DFT results

compound & space group & theory & result \\
\hline
In3Ga2AlAs6 & Pmm2 & r2SCAN+D3(BJ)-ATM & cell volume (12 atoms) 302.7 Å³ \\
A15 Nb3Ga & Pm-3n & LAK & cell volume (Z = 2) 145.9 Å³ \\